DFT results

formula & space group & theory & result \\
\hline
FeS & Cmme, no. 67 & r²SCAN+rVV10 & conventional cell volume 146.8 Å³; number of atoms in the cell 8 \\
Cs$_{2}$Pb$_{2}$ClBr$_{5}$ & Fmm2, no. 42 & GGA-PBEsol & unit cell volume 1527 Å³; number of formula units Z 4 \\
Ra3BaO4 & Cmmm & r²SCAN+D4 & volume of the conventional unit cell (Z = 2) 364.5 Å³; volume per atom 22.78 Å³ \\
NbCrGe & Pnma, no. 62 & r²SCAN & unit cell volume 186.0 Å³; number of atoms in the cell 12 \\
LiMn$_{3}$C & Pm-3m, no. 221 & r²SCAN & cell volume 65.10 Å³; number of formula units Z 1 \\
1T-FeI$_{2}$ & - & r²SCAN+rVV10 & unit-cell volume (Z = 1) 93.30 Å³; volume per atom 31.10 Å³ \\
MgHgZn$_{2}$Te$_{4}$ & Fmm2, no. 42 & HSE & cell volume V (32 atoms) 1013 Å³ \\
Ba2LaPd9 & R-3m & r²SCAN & unit cell volume (hexagonal axes) 717.5 Å³; number of formula units Z 3 \\
Tl2CS & R-3m & GGA-PBEsol & cell volume (hexagonal axes) 223.7 Å³; number of formula units Z 3 \\
GaGe$_{2}$As & R3m, no. 160 & r²SCAN & unit cell volume (hexagonal axes) 548.6 Å³; number of formula units Z 6 \\
Fe$_{3}$GaN & Cmcm, no. 63 & GGA-PBEsol & unit cell volume (20 atoms) 204.8 Å³ \\
ZnGaAlO$_{4}$ & Imma, no. 74 & GGA-PBEsol & cell volume V 278.4 Å³; number of atoms in the cell 28 \\